DFT results

MgCd2Te3 (space group Cc)
functional: DD-r2SCANH with spin-orbit coupling
DD-r2SCANH minimum direct gap minus fundamental gap: 0.00 eV

C26H18N8O6 (space group P-1)
functional: r2SCAN+rVV10
volume per atom: 9 Å³/atom

Ca2Au5Al2 (space group P4/mmm)
functional: DFT-r2SCAN
ħω_p: 5.82 eV
rms Fermi velocity ⟨v_F²⟩^(1/2): 8.99 ×10⁵ m/s
λ × ρ_0: 13.8 ×10⁻¹⁶ Ω m²
minimum plasma energy ħω_p: 4.68 eV
largest principal plasma frequency: 6.32 eV
ρ_0λ along the best axis: 12.0 ×10⁻¹⁶ Ω m²

RaAu2O4 (space group I41/a)
functional: r2SCAN shifted to the HSE06 gap
refractive index extrapolated to infinite wavelength: 2.32
high-frequency relative permittivity: 5.39
index of refraction at 589 nm: 2.43
Δn (long-wavelength limit): 0.230
birefringence at a wavelength of 589 nm: 0.273
Abbe number: 15

TaNbC2 (space group C2/m)
functional: DFT-PBEsol
density of states within about 0.4 eV of the Fermi energy: 0.335 states/eV per atom

ScZr2 (space group Cmcm)
functional: DFT-r2SCAN
ħω_ph at 50% of cumulative ρ(77 K): 15 meV

C8H11FN6O7 (space group Cc)
functional: r2SCAN+rVV10
average volume of carbon atoms by Bader partitioning: 6.7 Å^3
average volume of hydrogen atoms by Bader partitioning: 2.7 Å^3
average volume of oxygen atoms by Bader partitioning: 17.0 Å^3
average volume of nitrogen atoms by Bader partitioning: 12.6 Å^3
average volume of fluorine atoms by Bader partitioning: 14.2 Å^3

double perovskite Ba2MgTeO6
functional: DFT-r2SCAN
maximum oxygen nuclear quadrupole resonance (NQR) frequency: 2.14 MHz

film of cobalt aluminate (100) [Fd-3m] on cesium oxide (10-14) [R-3m]
functional: r2SCAN+rVV10
shortest film–substrate distance: 1.69 Å

Fe5Si2B (space group I4/mcm)
functional: PBEsol+DMFT at 600 K with a fixed double counting, paramagnetic
PM-state E_gap (DMFT): 0.0 eV
correlation-induced mass enhancement calculated with DMFT: 2.26
Sommerfeld coefficient γ per formula unit from DMFT: 70.0 mJ/(mol K²)
largest single-axis instantaneous local moment from dynamical mean-field theory: 1.98 Bohr magnetons
largest screened local moment along one axis from paramagnetic DMFT: 1.07 Bohr magnetons

C9H16N2O3 (space group P-1)
functional: r2SCAN+rVV10
m_e* at 16° from c: 5.2 m_e
effective electron mass at 22° to the a* axis: 13 m_e
electron effective mass along an axis tilted 8 degrees from [110]: 15 m_e

Hf2InAl (space group P4/mmm)
functional: DFT-r2SCAN
interband contribution to ε_2 at 0.5 eV: 28
interband contribution to ε_2 at 0.75 eV: 24
interband contribution to ε_2 at 1 eV: 14
interband contribution to ε_2 at 1.25 eV: 19
interband contribution to ε_2 at 1.5 eV: 15
interband contribution to ε_2 at 2 eV: 17

Ag6Te2Se6BrCl (space group R3m)
functional: DFT-r2SCAN
enthalpy of formation: -0.2 eV atom⁻¹

film of lanthanum zirconate (110) [Fd-3m] on cadmium selenide (110) [F-43m]
functional: r2SCAN+rVV10
work of separation W_sep: 0.46 J m-2
shortest film–substrate distance: 2.17 Å
potential step due to the interface dipole: -1.00 eV

YScS2 (space group R3m)
functional: DFT-r2SCAN
absorption cross section per unit volume of a small sphere in water from 400 to 700 nm: 36 μm²/μm³
absorption cross section per unit volume of a small sphere in water from 700 to 1350 nm: 5.6 μm²/μm³

Ti2RuGa3 (space group P63/mmc)
functional: DFT-r2SCAN
occupation n_3d per Ti atom: 2.8
centre of gravity of the occupied Ti 3d states with respect to the Fermi energy: -1.58 eV
occupation n_4d per Ru atom: 7.4
centre of gravity of the occupied Ru 4d states with respect to the Fermi energy: -2.68 eV
occupation n_4s per Ga atom: 1.0
centre of gravity of the occupied Ga 4s states with respect to the Fermi energy: -7.58 eV